Simulation summary

r²SCAN+rVV10 run on B4CN4 (R-3c) finished: unit-cell volume (hexagonal axes, Z = 36) = 2884 Å³
GGA-PBEsol run on MgMoF6 (P63/mmc) finished: volume of the conventional unit cell (16 atoms) = 217.0 Å³
GGA-PBEsol run on strontium titanate (SrTiO3) (P4mm) finished: cell volume V (Z = 1) = 59.40 Å³
GGA-PBEsol run on SrAg5 (P6/mmm) finished: unit cell volume (6 atoms) = 125.1 Å³
MACE-MPA-0 (machine-learned potential) run on RhPt3 (P4/mmm) finished: volume of the conventional unit cell = 61.21 Å³, number of formula units Z = 1
r2SCAN meta-GGA run on TiZrHf2Si4 (Pm) finished: unit cell volume (8 atoms) = 132.7 Å³, volume per atom = 16.59 Å³
r²SCAN+rVV10 run on CoNi2Zn (P4/mmm) (remark: doubtful: it relaxed to a cell whose proportions differ from the given one's by over 8%) finished: unit cell volume (4 atoms) = 44.83 Å³
HSE06+D3 run on calcium hydride (CaH2) (P63/mmc) finished: conventional cell volume (Z = 2) = 73.44 Å³, volume per atom = 12.24 Å³
SevenNet-0+D3(BJ) (machine-learned potential) run on rubidium iodate (RbIO3) (R3m) finished: conventional cell volume (hexagonal axes, Z = 3) = 281.5 Å³, volume per atom = 18.77 Å³
GGA-PBEsol run on AlIrTi2 (P4/mmm) finished: volume of the unit cell = 60.60 Å³, number of atoms in the cell = 4
rev-vdW-DF2 run on xenon (Xe) (Fm-3m) finished: volume of the conventional unit cell (4 atoms) = 239.5 Å³, volume per atom = 59.86 Å³
DFT-LDA run on wurtzite SiGe finished: unit cell volume = 84.27 Å³, number of formula units Z = 2
r²SCAN+rVV10 run on Tl2BaNbCl8 (P2/m) finished: cell volume = 364.1 Å³, number of formula units Z = 1
PET-OMAD-S (machine-learned potential) run on NbTiGe2 (Cmmm) finished: unit cell volume = 129.0 Å³, number of formula units Z = 2
GGA-PBEsol run on ScBa2AsO6 (Fm-3m) finished: unit cell volume = 505.6 Å³, number of formula units Z = 4
r2SCAN meta-GGA run on TcRbF8 (P4/nmm) finished: conventional cell volume = 282.4 Å³, number of formula units Z = 2, volume per atom = 14.12 Å³
r2SCAN meta-GGA run on MgYbS2 (R-3m) finished: cell volume V (hexagonal axes) = 238.1 Å³, number of formula units Z = 3
r2SCAN meta-GGA run on GaSrLiN2 (P21/c) finished: unit-cell volume = 261.6 Å³, number of atoms in the cell = 20
r2SCAN meta-GGA run on AgPd3Ca4 (Pmm2) finished: cell volume V (Z = 1) = 192.9 Å³
r2SCAN meta-GGA run on DyNbO4 (I41/a) finished: unit-cell volume = 295.4 Å³, number of atoms in the cell = 24, volume per atom = 12.31 Å³
r2SCAN meta-GGA run on GaTlO2 (Ima2) finished: conventional cell volume = 251.2 Å³, number of atoms in the cell = 16
r2SCAN meta-GGA run on Zn3Sr5 (I4/mcm) finished: unit cell volume (32 atoms) = 1152 Å³
HSE06 hybrid DFT run on MgFe2O3 (C2/m) (remark: not the ground state; doubtful) finished: unit cell volume (12 atoms) = 117.9 Å³
mBEEF run on RaTe3 (P-421m) finished: volume of the unit cell = 312.9 Å³, number of formula units Z = 2